Calculated properties

Crystal & Symmetry & Functional & Remark & Net magnetic moment [μB/atom] \\
\hline
Cu$_{2}$ZnO$_{3}$ & No. 59 & r²SCAN+U & - & 0.00 \\
NaReO4 & I41/a & r2SCAN & - & 0.00 \\
Sr2YbReO6 & Fm-3m & r2SCAN & - & 0.10 \\
ZnBe$_{2}$S$_{3}$ & No. 169 & r²SCAN+rVV10 & - & 0.00 \\
OsSbSe & No. 14 & r²SCAN+rVV10 & - & 0.00 \\
Sc$_{11}$Mg$_{9}$Rh$_{4}$ & No. 65 & r2SCAN & the magnetic order is undecided & 0.04 \\
Pt$_{16}$Sn$_{15}$S$_{17}$ & No. 146 & r2SCAN & - & 0.00 \\
CaCuSeF & No. 129 & r2SCAN & - & 0.00 \\
Ba$_{3}$MgIr$_{2}$O$_{9}$ & No. 194 & r2SCAN & the magnetic order is undecided & 0.27 \\
CoOs$_{3}$ & No. 139 & r2SCAN & the magnetic order is undecided & 0.00 \\
Ni$_{34}$PdPt$_{4}$AuSnGe$_{38}$B & No. 8 & r2SCAN & - & 0.00 \\
RhPd2Ag & R-3m & r2SCAN & - & 0.45 \\
Ni$_{2}$IrS$_{4}$ & No. 74 & r2SCAN & - & 0.07 \\
Mn$_{5}$C$_{2}$ & No. 15 & r2SCAN & - & 0.18 \\
CaVSi$_{4}$O$_{11}$ & No. 33 & r²SCAN+U & - & 0.00 \\
Mg$_{14}$FeZn & No. 187 & r2SCAN & - & 0.00 \\
WNi4Cu & C2/m & r2SCAN & - & 0.10 \\
BN & No. 194 & HSE06+D3 & - & 0.00 \\
ScMnPdPt & F-43m & r2SCAN & - & 1.15 \\
OsTe$_{2}$Cl$_{12}$ & No. 2 & r²SCAN+rVV10 & - & 0.00 \\
PbYBiZrO$_{6}$ & No. 100 & r²SCAN+rVV10 & - & 0.00 \\
CdGa$_{4}$Sb$_{4}$Se & No. 160 & rev-vdW-DF2 & - & 0.00 \\
NiIrGe$_{2}$ & No. 11 & r2SCAN & - & 0.00 \\
Mn$_{3}$TiSe$_{6}$ & No. 146 & r2SCAN & - & 1.30 \\
Ni$_{5}$AuIn$_{2}$ & No. 139 & WC & - & 0.05 \\
Ni$_{12}$Al$_{3}$Si & No. 123 & r2SCAN & - & 0.19 \\
PbSn$_{2}$O$_{6}$ & No. 14 & r2SCAN & - & 0.00 \\
wurtzite-stannite Cu$_{2}$FeSiSe$_{4}$ & - & HSE06 & not the ground state & 0.50 \\
SrNi2F6 & P-31m & r²SCAN+U & - & 0.44 \\
AcGaO$_{3}$ & No. 74 & r2SCAN & - & 0.00 \\
TaCu3Po4 & P-43m & r²SCANh & - & 0.00 \\
AlZr$_{4}$N$_{3}$ & No. 194 & PBEsol & - & 0.00 \\